Calculated properties

La3Co2Ga3 (space group No. 63) by r2SCAN => net magnetization 0.00 μ_B/atom
PdCo4Ag (space group F-43m) by PBEsol+SOC => net magnetization 1.22 μ_B/atom
Zr5Bi3 (space group No. 193) by r2SCAN => net magnetization 0.17 μ_B/atom
CrCoIr2 (space group No. 25) by r2SCAN => net magnetization 0.08 μ_B/atom
BaSrZrMnO6 (space group No. 216), all spins aligned parallel by LDA => net magnetization 0.30 μ_B/atom
KV4O10 (space group Cmcm) by HSE06 => net magnetization 0.01 μ_B/atom
MnFe3Ni12 (space group No. 123) by TM => net magnetization 1.25 μ_B/atom
Y4InTe3 (space group No. 221) by r2SCAN => net magnetization 0.00 μ_B/atom
TiIn (space group No. 123) by r2SCAN => net magnetization 0.00 μ_B/atom
AcZnPuO6 (space group No. 149) by r2SCAN => net magnetization 0.11 μ_B/atom
tephroite (Mn2SiO4) by r2SCAN => net magnetization 0.00 μ_B/atom
Y5Sc4Pt4 (space group No. 87) by r2SCAN => net magnetization 0.08 μ_B/atom
Cd2SnAs4 (space group No. 62) by r2SCAN => net magnetization 0.00 μ_B/atom
MgSc2I6 (space group No. 12) by r²SCAN+rVV10 => net magnetization 0.00 μ_B/atom
MnP2 (space group P6/mmm) by HSE06 (remark: not the ground state) => net magnetization 0.00 μ_B/atom
Fe5Ni4 (space group No. 139) by r2SCAN => net magnetization 1.89 μ_B/atom